Simulation summary

When O_i⁰ in LaFe2 [Fd-3m] (24 atoms/cell) is calculated with DFT-PBEsol, the density of states within about 0.4 eV of the Fermi level is 1.088 states/eV per atom, the spin polarisation near the Fermi level is -43.49 % and the largest spin moment on one atom is 1.905 μB.
When Si_Ge⁰ (site 4 of 4) in ordered Sn0.25Si0.25Ge0.5 [P3m1] (32 atoms/cell) is calculated with HSEsol, the density of states within about 0.4 eV of the Fermi level is 0.140 states/eV per atom.
We ran DFT-PBEsol on NbPtAg3Pd [P1] and found that its density of states within about 0.4 eV of the Fermi level is 0.602 states/eV per atom and its energy relative to the Pm order is -2.351 meV/atom.
When Y5Rh2O12 [C2/m] is calculated with DFT-r2SCAN, the density of states within about 0.4 eV of the Fermi level is 0.212 states/eV per atom, the spin polarisation near the Fermi level is -86.75 % and the largest spin moment on one atom is 0.769 μB.
When Mg14InGa [P4/mmm] is calculated with DFT (LDA) (remark: doubtful), the density of states within about 0.4 eV of the Fermi level is 0.357 states/eV per atom.
When Xe_i⁰ in Sr4AuZn3 [Pmm2] (32 atoms/cell) is calculated with HSE12s, the density of states within about 0.4 eV of the Fermi level is 0.661 states/eV per atom.
When Pt_Cu in MgCu4Bi [F-43m] (on 1 of 16 sublattice sites) is calculated with DFT (LDA), the density of states within about 0.4 eV of the Fermi level is 0.334 states/eV per atom.
When Ir_Pt in PtAg3 [Pm-3m] (on 1 of 8 sublattice sites) is calculated with DFT-r2SCAN, the density of states within about 0.4 eV of the Fermi level is 0.382 states/eV per atom.
We ran DFT-r2SCAN on YbBi2O4Br [P4/mmm] and found that its density of states within about 0.4 eV of the Fermi level is 0.403 states/eV per atom.
We ran DFT-PBEsol on Nb_Ta⁰ in ordered Ta0.5Nb0.5Mo3 [P4/mmm] (32 atoms/cell) and found that its density of states within about 0.4 eV of the Fermi level is 0.527 states/eV per atom.
When Te substituting for Sb (next to 1 Mo, 1 P and 2 W) in WMoP2Sb2 [Cm] (25% Te) is calculated with DFT-r2SCAN, the density of states within about 0.4 eV of the Fermi level is 0.337 states/eV per atom.
When La2PdAuAg4 [P1] is calculated with DFT-r2SCAN, the density of states within about 0.4 eV of the Fermi level is 0.368 states/eV per atom.